rigid-ion Morse (force field) run on SnGeSi2O8 (Immm) finished: unit cell volume (24 atoms) = 227.5 Å³
optPBE-vdW run on β-molybdenum digermanide finished: cell volume (6 atoms) = 93.59 Å³
OFR2 run on wurtzite indium phosphide finished: cell volume (4 atoms) = 101.7 Å³, volume per atom = 25.44 Å³
r²SCAN+rVV10 run on Li2Ni4GeSi (Pmmn) finished: unit cell volume = 169.6 Å³, number of atoms in the cell = 16
HSE06 run on tetragonal HgLaSi (I4_1md, no. 109) finished: unit cell volume (12 atoms) = 296.8 Å³, volume per atom = 24.73 Å³
r²SCAN run on orthorhombic KNb3O12Te2 (Pbcm, no. 57) finished: unit cell volume = 1050 Å³, number of formula units Z = 4, volume per atom = 14.58 Å³
B3LYP+SOC run on In2Ga2PSbAs2 (Pm) finished: cell volume V = 221.8 Å³, number of atoms in the cell = 8
r²SCAN run on tetragonal ZnIn2SiTe4 (I-42m, no. 121) finished: cell volume (16 atoms) = 488.0 Å³
PET-OMat-S (machine-learned potential) run on tetragonal TaSbS8 (P422, no. 89) finished: unit-cell volume = 217.0 Å³, number of formula units Z = 1
r²SCAN run on fcc osmium finished: cell volume (4 atoms) = 56.28 Å³, volume per atom = 14.07 Å³
rev-vdW-DF2 run on orthorhombic CuLiCl3 (Cmc2_1, no. 36) finished: unit cell volume = 400.4 Å³, number of atoms in the cell = 20, volume per atom = 20.02 Å³
optPBE-vdW run on Pt3S2Se2Te2 (Cm) (remark: doubtful: it relaxed to a cell whose proportions differ from the given one's by over 8%) finished: cell volume = 412.0 Å³, number of atoms in the cell = 18
r²SCAN+D3(BJ) run on C8H26Al2N4 (P-1) finished: volume of the unit cell = 326.8 Å³, number of atoms in the cell = 40, volume per atom = 8.170 Å³
r²SCAN run on orthorhombic Bi4La4Cs4SeS (Cmmm, no. 65) finished: conventional cell volume = 1267 Å³, number of atoms in the cell = 28
r²SCAN run on rhombohedral Al3Y2Si (R-3m, no. 166) finished: unit-cell volume (hexagonal axes, Z = 3) = 348.1 Å³
PBEsol run on Li3CrH6 (C2/m) finished: unit cell volume = 160.9 Å³, number of atoms in the cell = 20